At the r2SCAN+U and HSE06 level, layered perovskite NiRb2F4 shows a strongest infrared line of 243 cm-1, a strongest infrared line's intensity of 349 km/mol, a total infrared intensity of 1191 km/mol and a highest polar longitudinal frequency of 450 cm-1.

At the r2SCAN level, orthorhombic aluminum orthovanadate (AlVO4) [Cmcm] shows a strongest infrared line of 436 cm-1, a strongest infrared line's intensity of 1111 km/mol, a total infrared intensity of 5530 km/mol and a highest polar longitudinal frequency of 1060 cm-1.

According to r2SCAN, TlVO2(SO4)·3H2O [P21] has a strongest infrared line of 3054 cm-1, a strongest infrared line's intensity of 1649 km/mol, a total infrared intensity of 17528 km/mol and a highest polar longitudinal frequency of 3682 cm-1.

According to r2SCAN, monoclinic SrCaO4 [C2] has a strongest infrared line of 248 cm-1, a strongest infrared line's intensity of 426 km/mol, a total infrared intensity of 1747 km/mol and a highest polar longitudinal frequency of 886 cm-1.

At the r2SCAN+rVV10 and r2SCAN level, monoclinic CaN3H13B2 [P21/c] shows a strongest infrared line of 2154 cm-1, a strongest infrared line's intensity of 579 km/mol, a total infrared intensity of 6846 km/mol and a highest polar longitudinal frequency of 3544 cm-1.

At the r2SCAN level, monoclinic VInCa2O6 [P21/c] shows a strongest infrared line of 165 cm-1, a strongest infrared line's intensity of 1207 km/mol, a total infrared intensity of 15013 km/mol and a highest polar longitudinal frequency of 729 cm-1.

At the r2SCAN+rVV10 and r2SCAN level, tetragonal AlIn4AgTe8 [P-42m] shows a strongest infrared line of 312 cm-1, a strongest infrared line's intensity of 428 km/mol, a total infrared intensity of 2170 km/mol and a highest polar longitudinal frequency of 317 cm-1.

At the r2SCAN level, monoclinic Ti2ZnCaO6 [C2/c] shows a strongest infrared line of 597 cm-1, a strongest infrared line's intensity of 2688 km/mol, a total infrared intensity of 10301 km/mol and a highest polar longitudinal frequency of 891 cm-1.

According to r2SCAN, La2MgO4 [Cmce] has a strongest infrared line of 201 cm-1, a strongest infrared line's intensity of 1258 km/mol, a total infrared intensity of 6102 km/mol and a highest polar longitudinal frequency of 703 cm-1.

At the r2SCAN level, rhombohedral Al4ZnAs4Se [R3m] shows a strongest infrared line of 361 cm-1, a strongest infrared line's intensity of 1893 km/mol, a total infrared intensity of 3177 km/mol and a highest polar longitudinal frequency of 397 cm-1.

According to r2SCAN+rVV10 and r2SCAN, monoclinic In2ZnTe2Se2 [C2] has a strongest infrared line of 193 cm-1, a strongest infrared line's intensity of 248 km/mol, a total infrared intensity of 1124 km/mol and a highest polar longitudinal frequency of 217 cm-1.

At the r2SCAN+U and HSE06 level, FeV(PO4)2F2 [P-1] shows a strongest infrared line of 818 cm-1, a strongest infrared line's intensity of 4640 km/mol, a total infrared intensity of 21811 km/mol and a highest polar longitudinal frequency of 1251 cm-1.

At the r2SCAN level, bixbyite scandium(III) oxide shows a strongest infrared line of 404 cm-1, a strongest infrared line's intensity of 1847 km/mol, a total infrared intensity of 5359 km/mol and a highest polar longitudinal frequency of 719 cm-1.

According to r2SCAN+rVV10 and HSE06, hexagonal neptunium trichloride (NpCl3) [P63/m] has a strongest infrared line of 148 cm-1, a strongest infrared line's intensity of 407 km/mol, a total infrared intensity of 727 km/mol and a highest polar longitudinal frequency of 238 cm-1.

According to PBEsol+U, orthorhombic Ag3P2O7 [Imma] has a strongest infrared line of 977 cm-1, a strongest infrared line's intensity of 3023 km/mol, a total infrared intensity of 7597 km/mol and a highest polar longitudinal frequency of 1128 cm-1.

According to r2SCAN+rVV10 and r2SCAN, AgZnInTe3 [Cm] has a strongest infrared line of 172 cm-1, a strongest infrared line's intensity of 157 km/mol, a total infrared intensity of 707 km/mol and a highest polar longitudinal frequency of 200 cm-1.